With DFT-LDA, we obtain for Ta$_{2}$O$_{5}$ (tantalum pentoxide) [Cmmm] (initial structure: P2/m) an energy difference ΔE with respect to the Cmmm phase of 0.00 meV/atom.